Task: estimate the r2SCAN's bands fitted to HSE06's (with spin-orbit coupling) result for CdBiO3 (space group R3) (temperature: 900, bands: hse06, doping: 19).
Answer: HSE06+SOC band gap of the bands used (negative for band overlap) 1.76 eV

Task: estimate the r2SCAN's bands fitted to HSE06's (with spin-orbit coupling) result for PdSeS (space group P212121) (temperature: 600, bands: hse06, doping: 19).
Answer: HSE06+SOC band gap of the bands used (negative for band overlap) 0.83 eV

Task: estimate the r2SCAN's bands fitted to HSE06's (with spin-orbit coupling) result for BaSe2 (space group C2/c) (temperature: 600, bands: hse06, doping: 19).
Answer: HSE06+SOC band gap of the bands used (negative for band overlap) 1.58 eV

Q: What does r2SCAN's bands fitted to HSE06's (with spin-orbit coupling) give for CaTe2 (space group Pa-3) (temperature: 600, bands: hse06, doping: 21)?
A: The HSE06+SOC band gap of the bands used (negative for band overlap) is 2.50 eV.

Task: estimate the r2SCAN's bands fitted to HSE06's (with spin-orbit coupling) result for ordered ScTe0.5S0.5 (space group R3m).
Answer: HSE06+SOC band gap of the bands used (negative for band overlap) -0.24 eV